Q: What does MACE-MPA-0+D3(BJ) (machine-learned potential) give for BaCaSn3O8 (space group Cm)?
A: The V/N is 15.3 Å^3/atom.

Task: estimate the r2SCAN result for TlCoF6 (space group R-3) (remark: doubtful: the run may have ended in a false, metastable or unconverged electronic or spin state).
Answer: frequency of the lowest Γ-point optical mode (negative values denote imaginary frequencies) -838.5 1/cm

Task: estimate the r2SCAN result for In4Ni4Sr3 (space group I-43m, no. 217).
Answer: incompressibility 66 GPa

Task: estimate the HSE06 + spin-orbit coupling result for conduction electrons in HfLa2N2S2 (space group I4/mmm, no. 139).
Answer: S at carrier concentration 1e+18 cm⁻³ and T = 300 K -440 uV/K, S at carrier concentration 1e+19 cm⁻³ and T = 300 K -254 uV/K, S at carrier concentration 1e+20 cm⁻³ and T = 300 K -108 uV/K and S at carrier concentration 1e+21 cm⁻³ and T = 300 K -30 uV/K

Q: What does r2SCAN give for SrScO4B (space group Pnma, no. 62) (at T = 600 K)?
A: The phonon thermal conductivity (κph) is 2.8 W/mK, the isotopically pure lattice thermal conductivity is 2.9 W/mK, the phonon thermal conductivity κph in grains of size 100 nm is 2.5 W/mK, the lattice component of thermal diffusivity is 0.96 mm²/s, the heat capacity at constant volume (Cv) is 2.91 MJ/(m³ K) and the heat-capacity-weighted relative anharmonic linewidth (% of phonon frequency) is 4.5.

Task: estimate the PBEsol+DMFT at 600 K with a fixed double counting result for V2Li3Sb4 (space group P63/mmc, no. 194).
Answer: share of the density of states projected onto magnetic ions at the poorer gap edge in dynamical mean-field theory (0 if there is no gap or a wide band sets it) 0.00 %

Task: estimate the r2SCAN result for the (112) surface of Mg2ZrSn (space group P4/mmm).
Answer: surface energy 1.15 J m⁻²

Task: estimate the r2SCAN result for SnInLa4O (space group Cmcm, no. 63).
Answer: E_f -1.37 eV atom⁻¹

Q: What does r2SCAN give for a Zr(Ga)-O(i) pair in monoclinic gallia?
A: The metastable (+/0) thermodynamic transition level above the valence band edge is 1.58 eV and the metastable (0/−) thermodynamic transition level above the valence band edge is 1.47 eV.

Task: estimate the r2SCAN result for PdCoSb4 (space group P2/m, no. 10).
Answer: plasma energy 3.64 eV, square root of the mean-square Fermi velocity 6.62 ×10⁵ m/s, figure of merit ρ0λ 25.9 ×10⁻¹⁶ Ω m², lowest plasma frequency ωp 2.59 eV, maximum plasma frequency 4.64 eV and ρλ product along the best axis 16.3 ×10⁻¹⁶ Ω m²

Task: estimate the r2SCAN result for Ag2YAsSe4 (space group P2/m, no. 10).
Answer: modulus of elasticity in shear 21.0 GPa, elastic modulus (E) 57.0 GPa, Poisson's ratio σ 0.36, density ρ 6.31 g/cc, bulk modulus under hydrostatic loading 64.5 GPa and A^U 0.96

Task: estimate the r2SCAN result for MgCd (space group Pmma).
Answer: number of electrons in occupied 4d states per Cd atom 10 and EF-referenced center of mass of the occupied Cd 4d partial DOS -9.43 eV

Q: What does r2SCAN+rVV10 shifted to the HSE06 gap give for NpLiRb2S4 (space group P2/m, no. 10)?
A: The theoretical absorption edge offset above Eg is 0.18 eV, the photon energy at which the direct absorption coefficient reaches 10 μm⁻¹ is 2.08 eV and the ideal solar cell efficiency for a 0.5 μm thick absorber with direct absorption only is 22.6 %.

Task: estimate the r2SCAN+rVV10 result for the (110) surface of K3BAs2 (space group C2/c) (ending in KAs over K).
Answer: surface energy 0.33 J m⁻²

Task: estimate the PBEsol+DMFT result for GaTiSc2 (space group P4/mmm, no. 123) (using the Sc2HfGa cell parameters).
Answer: long-time d-shell moment in the paramagnet (maximum over sites) 0.354 μ_B, max. d-shell μ_inst 1.725 μ_B and ratio of the quasiparticle effective mass to the band mass 1.152

Task: estimate the r2SCAN result for Bi2RuZr3Sc3 (space group P-62m, no. 189).
Answer: V/N 22.4 Å^3/atom

Q: What does r2SCAN give for the (001) face of V2TaO6 (space group P42/mnm, no. 136) (terminated by VO2 over TaO2)?
A: The out-of-plane displacement of outer oxygen atoms (positive away from the slab centre) is -0.01 Å and the out-of-plane displacement of outer vanadium atoms (positive away from the slab centre) is -0.27 Å.

Task: estimate the r2SCAN+rVV10 result for ZnIn2Te4 (space group I-4).
Answer: zinc phonon band centre 134 1/cm, indium phonon band centre 117 1/cm and tellurium phonon band centre 104 1/cm

Task: estimate the r2SCAN result for Bi2NiZr6 (space group P-62m, no. 189).
Answer: average atomic basin volume of zirconium from Bader analysis 18.8 Å3, average atomic basin volume of nickel from Bader analysis 22.2 Å3 and average atomic basin volume of bismuth from Bader analysis 32.2 Å3

Q: What does r2SCAN give for TiMg2Sc2 (space group I4/mmm, no. 139) (remark: The state that began with all its spins parallel has lost its moments, and lies 107 meV per spin above this order in r2SCAN, which is far less than parallel spins do in the model. So its spins don't follow the model, and none of these values can be relied on)?
A: The mean combined spin moment of each Ti atom and the polarization it induces is 1.24 μ_B.

Task: estimate the PBEsol result for Sn3PbSi2 (space group Imm2).
Answer: frequency of the lowest Γ-point optical mode (negative values denote imaginary frequencies) 29.68 1/cm

Task: estimate the r2SCAN+rVV10 with HSE06 band edges result for the CaWO4(001) (scheelite structure)/Zn(0001) interface.
Answer: n-type Schottky barrier 1.06 eV

Q: What does HSE06 give for PbMn15S16 (space group R-3m)?
A: The density ρ is 4.40 g/cc.

Q: What does PET-OMAD-S (machine-learned potential) give for Ga2In3N4As (space group R3m, no. 160)?
A: The frequency of the lowest Γ-point optical mode (negative values denote imaginary frequencies) is 42.14 1/cm.